Calculated properties

At the mBEEF level, ordered W₂.₅Mo₀.₅Al (#115) shows a volume of the conventional unit cell of 119.5 Å³ and a number of atoms in the cell of 8.
According to DFT (r2SCAN), MgInBr₂Cl (#123) has a volume of the unit cell of 139.2 Å³ and a number of formula units Z of 1.
At the DFT (LDA) level, As₅SbSe₂Te₇ (#156) shows a cell volume V (15 atoms) of 400.2 Å³.
At the SOGGA level, Li₂RuGa₃ (#166) shows a unit cell volume (hexagonal axes) of 283.6 Å³ and a number of atoms in the cell of 18.